Computed values

At the DFT (r2SCAN) level, Zr₃Mn₃Ge₂Si (space group P6̄2m, #189) shows a N_4d(E_F) of Zr in states/(eV·Zr atom) of 0.56, a N_3d(E_F) of Mn in states/(eV·Mn atom) of 0.38, a N_4s(E_F) of Ge in states/(eV·Ge atom) of 0.005, a N_4p(E_F) of Ge in states/(eV·Ge atom) of 0.12 and a N_3p(E_F) of Si in states/(eV·Si atom) of 0.39.

At the r2SCAN+rVV10 level, C₁₁H₁₂N₄O₇S (space group P1, #1) shows a 2p orbital population per N atom (occupied states) of 2.6, a barycentre of the filled part of the N 2p band referenced to the valence band edge E_v of -6.38 eV, a 3p orbital population per S atom (occupied states) of 1.7 and a barycentre of the filled part of the S 3p band referenced to the valence band edge E_v of -6.34 eV.

At the r2SCAN+rVV10 level, Hf(0001) on top of LiGaO₂(010) (remark: this method failed its lab check) shows an interface separation energy of 2.59 J/m^2, a W_ad (capped at 2γ_metal) of 2.59 J/m^2 and a Young contact angle θ_Y of 79 deg.

According to DFT (r2SCAN), a (100)-oriented V₇Ru surface (space group I4/mmm, #139) (10.5 Å thin film) has a near-Fermi-level density of states (DOS, window half-width ≈ 0.2 eV) of 1.098 states/eV per atom.

At the r2SCAN+rVV10 level, CuOs₂F₁₂ (space group P1̄, #2) shows a shortest Os–F bond length of 1.84 angstrom and a shortest Cu–F bond length of 1.93 angstrom.

According to r2SCAN with HSE06 band edges, Mg at the Sc position (Mg_Sc) in SrCuScS₃ (space group Cmcm, #63) has a (−1/0) charge transition level above the VBM of 0.03 eV and a (−1/0) charge transition level below the CBM of 1.86 eV.

At the DFT (r2SCAN) level, La₂MoO₄(SeO₃)₂ (space group P1̄, #2) shows an average electron effective mass of 10.00 m_e.

According to r2SCAN with HSE06 band edges, Sb at the Sn position (Sb_Sn) in Cu₂CdSnSe₂S₂ (space group C2, #5) has an E_ZPL (hole capture, initial charge 0) of 0.64 eV, a relaxation energy for hole capture in charge state 0 of 0.16 eV, a mean phonon energy ħω for hole capture at q = 0 of 21 meV, a Huang–Rhys factor (lower bound) for hole capture in the 0 charge state of 7.5, a classical nonradiative hole-trapping barrier (defect charge 0 before capture) of 0.37 eV and a PL peak position for radiative hole capture by the 0 charge state of 0.48 eV.

According to DFT (r2SCAN), ordered YMg₀.₅Zn₁.₅Au₂ (space group P4̄m2, #115) has a heat of formation of -0.6 eV atom⁻¹.

According to hybrid DFT (HSE06), antisite Si on the O site (Si_O) in amorphous Si₄₀N₄₀O₂₀ (⟨…⟩ over sites) (remark: this method missed its lab check in oxides; a learned potential made the glass) has a vertical level position in the gap measured from E_V, charge change -2 to -1 of 2.22 eV and a vertical defect level below E_c, charge state -2 to -1 of 2.44 eV.

At the r2SCAN+rVV10 level, MgAl2Te3Se (space group P1) (at 300 K) shows a lattice thermal conductivity of 5.8 W m⁻¹ K⁻¹, a phonon thermal conductivity of the isotopically pure crystal of 6.0 W m⁻¹ K⁻¹, a lattice thermal conductivity including grain-boundary scattering (100 nm grains) of 3.1 W m⁻¹ K⁻¹, a lattice contribution to the thermal diffusivity of 4.6 mm²/s, an isochoric volumetric heat capacity of 1.26 MJ/(m³ K) and a heat-capacity-weighted anharmonic phonon linewidth as a percentage of frequency of 0.70.

At the DFT (r2SCAN) level, Na₄Ce₃NpS₈ (space group R3̄m, #166) shows a local magnetic moment on Ce of 1.01 μB and a local magnetic moment on Np of 3.63 μB.

At the r2SCAN+rVV10 level, Cs2Pb2Se3 (space group I213) shows a heat of formation of -0.9 eV atom⁻¹.

According to r2SCAN+rVV10, RbLiNpTe3 (space group Cmcm) has a ΔE to next VB (same spin) of 0.00 eV.

According to hybrid DFT (HSE06), ordered ScPt₂Zn₀.₅Cd₀.₅ (space group Cmmm, #65) has a B_0 of 163 GPa.

At the DFT (r2SCAN) level, Ca₂Ir₂GaSn₃ (space group Cm, #8) shows a shortest Ir–Ga bond length of 2.61 angstrom, a shortest Ir–Sn bond length of 2.68 angstrom and a shortest Ca–Ir bond length of 2.96 angstrom.